[r2SCAN+U] jimboite (Mn3(BO3)2) (remark: the magnetic order is undecided): magnetic moment = 0.00 μB/formula unit
[r2SCAN+rVV10] CsCl-type RbBr: magnetic moment = 0.00 μB/formula unit
[r2SCAN+rVV10] YBi2 in C2/m: magnetic moment = 0.00 μB/formula unit
[hybrid DFT (HSE06)] Ag3MgF6 in P21/c (remark: the magnetic order is undecided): magnetic moment = 1.0 μB/formula unit